Simulation summary

r²SCAN gives CuO₅Zr₂ (space group P1̄, No. 2) a formation energy of -2.88 eV/atom.

r²SCAN predicts that Al₂Zr (space group P6₃/mmc, No. 194) has a plasma frequency of 1.70 eV, a rms Fermi velocity of 2.81 ×10⁵ m/s, a resistivity times mean free path of 54.7 ×10⁻¹⁶ Ω m², a lowest plasma frequency of 1.59 eV, a highest plasma frequency of 1.90 eV and a resistivity times mean free path along best axis of 45.6 ×10⁻¹⁶ Ω m².

r²SCAN+SOC gives a neutral Cu vacancy (site 3 of 4) in RhPd2Cu9 (space group P4/mmm) (48-atom cell) a density of states within about 0.4 eV of the Fermi level of 0.555 states/eV per atom.

r²SCAN gives Ag₃BiCd₂O₆ (space group C2/m, No. 12) (-2% (010) biaxial strain) a lowest optical phonon at the zone centre (negative if imaginary) of 35.22 cm⁻¹.

r²SCAN with HSE06 band edges gives Li on Be's site in chalcopyrite BeSiN2 (space group I-42d) (in the growth that favours it most) (remark: further charges may be stable) a formation energy with Fermi level at valence band top (charge 0) of 2.71 eV and a formation energy with Fermi level at valence band top (charge -1) of 4.06 eV.

r²SCAN gives In₃N₄Zn (space group P4̄3m, No. 215) a magnetic moment of 0.00 μB/atom.

r²SCAN+rVV10, against HSE06's band edges predicts that interstitial H in Be4TeSe3 (space group P3m1) has a defect's donor level, below the conduction-band bottom of 2.49 eV, a defect's acceptor level, above the valence-band top of 0.38 eV, a defect's deepest level, from the nearer band edge of 0.38 eV and a formation energy of interstitial H⁺ at the valence-band top of 1.93 eV.

r²SCAN gives KO₃V (space group Pbcm, No. 57) a shear modulus of 11 GPa and a Young's modulus of 31 GPa.